compound, space group, system, method, result
Th₃GeSi, "Cmmm, orthorhombic", -, DFT (r2SCAN), energy of formation -0.71 eV/atom
FrNb(PO4)2, C2/m, -, r2SCAN shifted to the HSE06 gap, onset of direct absorption at 1 per μm 4.42 eV; calculated onset above band gap 0.20 eV; onset of direct absorption at 10 per μm 4.59 eV; direct absorption at 589 nm 0.00 per μm; efficiency of an ideal solar cell 0.5 μm thick by direct absorption 0.0 %
Sb₃Se₄, "R3̄m, rhombohedral", -1.2% uniaxial strain along [11-20], TASK, density of states within about 0.2 eV of the Fermi level 0.354 states/eV per atom
AgZnGaSe3, Cm, -, r2SCAN+rVV10, elastic constant (C44) 24.6 GPa; elastic constant (C55) 22.8 GPa; elastic constant (C66) 15.1 GPa; elastic constant (C15) -2.1 GPa; elastic constant (C25) -6.7 GPa; elastic constant (C35) 7.6 GPa
CsCuScCl₅, "C2/c, monoclinic", -, hybrid DFT (HSE06), calculated band gap 3.14 eV
Ca₂YS₃, "P3̄m1, trigonal", -, DFT (r2SCAN), volume 22.2 Å³/atom
TiRu₂RhAl₂, "P4mm, tetragonal", -, PET-OMat-S (machine-learned potential), elastic constant C44 89.47 GPa; Poisson's ratio (Hill average) 0.280; longitudinal speed of sound in a polycrystal 6.371 km/s; transverse speed of sound in a polycrystal 3.520 km/s; elastic Debye temperature 484.9 K
In₂Sb₂S₃Te₃, "Pm, monoclinic", "sheet, 2 layers", r2SCAN+D3(BJ), mean distance to the nearest neighbour 2.712 Å; height between the outermost atoms 16.95 Å; mean spacing of the layers 9.760 Å
AuTa₂S₆, "C2/m, monoclinic", -, r2SCAN+rVV10, layer spacing in the crystal 5.89 Å; shortest contact between layers 3.45 Å
FeRhAl₂, "P4/mmm, tetragonal", -, DFT (PBEsol), density of states within about 0.2 eV of the Fermi level 0.661 states/eV per atom; mean Fermi velocity 3.258 10⁵ m/s; spin polarisation near the Fermi level -52.99 %; shear modulus (Hill average) 118.6 GPa; Young's modulus (Hill average) 297.6 GPa; elastic constant C11 326.0 GPa
Ba₂Ag₇Ga₂, "C2/m, monoclinic", -, DFT (r2SCAN), "electrons per atom (filled shells, Ba 5p) 6.0; band centre from the Fermi level (filled shells, Ba 5p) -14.12 eV; electrons per atom (filled shells, Ag 4d) 9.8; band centre from the Fermi level (filled shells, Ag 4d) -4.92 eV; electrons per atom (filled shells, Ga 4s) 1.6; band centre from the Fermi level (filled shells, Ga 4s) -6.24 eV"
Rb₂NpO₂Br₄, "C2/m, monoclinic", -, r2SCAN+U, volume 31.7 Å³/atom